First-principles data

We ran r²SCAN on hexagonal titanium aluminum boride (Ti₂AlB₆) [P6/mmm] and found that its stiffness coefficient c11 is 627 GPa, its stiffness coefficient c12 is 99.4 GPa, its stiffness coefficient c13 is 78.3 GPa, its stiffness coefficient c33 is 450 GPa and its stiffness coefficient c44 is 193 GPa. We ran r²SCAN on orthorhombic intermetallic La₃Pt₄In₄ [Immm] and found that its volume is 23.3 Å³ per atom. We ran r²SCAN+rVV10 shifted to the HSE06 gap on C11H9NO4 [P21] and found that its long-wavelength refractive index is 1.76, its optical dielectric constant is 3.09, its index of refraction n for 589 nm light is 1.81, its birefringence Δn at long wavelengths is 0.229, its birefringence (λ = 589 nm) is 0.256 and its reciprocal dispersive power is 21. We ran r²SCAN+rVV10 with HSE06 band edges on a zinc-blende AlSb(111)A/cubic InP(111)B stack, coincidence cell 4 (remark: not checked against measurements) and found that its valence-band edge of the film above that of the substrate is 0.76 eV and its conduction-band edge of the film above that of the substrate is 0.93 eV. We ran r²SCAN+U on a substitutionally disordered alloy of Ni₂Si₀.₁₂₅Ge₀.₈₇₅O₄ [Fd3̄m] and found that its average Si–O bond length is 1.66 Å and its average Ge–O bond length is 1.78 Å. When hexagonal intermetallic Y₅CuPb₃ [P6₃/mcm] is calculated with r²SCAN, the N(E_F) including spin-orbit coupling is 0.68 per eV per atom. We ran r²SCAN+rVV10 on monoclinic C₁₆H₁₂CoO₆ [P2₁/c] and found that its incompressibility is 29 GPa. When tetragonal intermetallic ScTa₄Ru₅ [P4/mmm] is calculated with r²SCAN, the net spin moment is 0.14 μB/atom.